First-principles data

Within PBEsol on HSE06 bands with spin–orbit coupling, ZrSiC2 (space group P3m1) (remark: doubtful) is found to have an out-of-plane (c-axis) hole mobility at 300 K of 5.524 cm²/(V s) and a hole drift mobility perpendicular to the plane of strain (T = 300 K) of 5.524 cm²/(V s).